According to HSE06 with spin–orbit coupling, p-type carriers in antiperovskite Ca3OSn in Pm-3m, #221 has a Seebeck coefficient at 300 K (doping 1e+18 per cm³) of 272 μV/K, a Seebeck coefficient at 300 K (doping 1e+19 per cm³) of 112 μV/K and a Seebeck coefficient at 300 K (doping 1e+20 per cm³) of 43 μV/K.
At the r²SCAN with spin–orbit coupling level, p-type carriers in monoclinic GaO5SbSr in C2/c, #15 shows a Seebeck coefficient at 300 K (doping 1e+18 per cm³) of 713 μV/K, a Seebeck coefficient at 300 K (doping 1e+19 per cm³) of 515 μV/K, a Seebeck coefficient at 300 K (doping 1e+20 per cm³) of 318 μV/K and a Seebeck coefficient at 300 K (doping 1e+21 per cm³) of 131 μV/K.
According to HSE06 with spin–orbit coupling, electrons in delafossite AgScO2 in R-3m has a Seebeck coefficient at 300 K (doping 1e+18 per cm³) of -461 μV/K, a Seebeck coefficient at 300 K (doping 1e+19 per cm³) of -266 μV/K, a Seebeck coefficient at 300 K (doping 1e+20 per cm³) of -102 μV/K and a Seebeck coefficient at 300 K (doping 1e+21 per cm³) of -32 μV/K.
According to HSE06 with spin–orbit coupling, electrons in the conduction band of rhombohedral AsCuSSi in R3m, #160 has a Seebeck coefficient at 300 K (doping 1e+18 per cm³) of -484 μV/K, a Seebeck coefficient at 300 K (doping 1e+19 per cm³) of -289 μV/K, a Seebeck coefficient at 300 K (doping 1e+20 per cm³) of -118 μV/K and a Seebeck coefficient at 300 K (doping 1e+21 per cm³) of -41 μV/K.